Computed values

- TiSSe in Pnma: DFT-PBEsol unit cell volume 239.4 Å³, number of formula units Z 4, volume per atom 19.95 Å³
- cadmium zinc selenide CdZnSe2 in P3m1: PBEsol+D3 volume of the unit cell 97.31 Å³, number of formula units Z 1
- Sr2(SO4)F2 in C2/c: DFT (r2SCAN) volume of the unit cell (36 atoms) 498.6 Å³, volume per atom 13.85 Å³
- vanadium silicide VSi in Cmmm: DFT-PBE unit cell volume 52.00 Å³, number of formula units Z 2
- Hf3NiO in Cmcm: DFT (r2SCAN) cell volume 308.4 Å³, number of formula units Z 4
- Cd4SeTeS2 in Amm2: DFT (r2SCAN) cell volume V 457.5 Å³, number of atoms in the cell 16
- chromium manganese telluride CrMnTe2 in P-3m1: DFT-PBE volume of the unit cell 90.42 Å³, number of formula units Z 1
- defect chalcopyrite CdGa2S4 in I-4: DFT-PBEsol volume of the unit cell 309.9 Å³, number of atoms in the cell 14, volume per atom 22.14 Å³
- Y2Mg3Ag2 in C2/m: DFT (r2SCAN) cell volume (Z = 2) 334.2 Å³, volume per atom 23.87 Å³
- copper iron oxide Cu5FeO8 in F-43m: r2SCAN+U+rVV10 conventional cell volume (56 atoms) 559.4 Å³, volume per atom 9.990 Å³
- In3NSb2 in P3m1: DFT-PBEsol cell volume V 165.3 Å³, number of formula units Z 1
- Na2MgSiO4 in C2221: DFT-PBEsol unit cell volume (32 atoms) 414.1 Å³
- scandium telluride Sc2Te3 in R-3c: OFR2 unit cell volume (hexagonal axes) 888.1 Å³, number of atoms in the cell 30
- sodium ytterbium chloride Na3YbCl6 in R3: r2SCAN+rVV10 unit cell volume (hexagonal axes, 30 atoms) 749.4 Å³
- YRuSi in Pnma: DFT (r2SCAN) unit cell volume (12 atoms) 214.2 Å³
- titanium tantalum palladium germanide Ti2TaPd3Ge3 in Amm2: PET-OMat-S (machine-learned potential) volume of the unit cell 286.9 Å³, number of formula units Z 2